Computed values

Compound; Space group; Theory; Largest effective transverse piezoelectric coefficient of a clamped film [C/m2]; Highest figure of merit for piezoelectric energy harvesting [GPa]
Pb3Mg3(TeO6)(PO4)2; P321; r2SCAN meta-GGA; 1.44; 8.8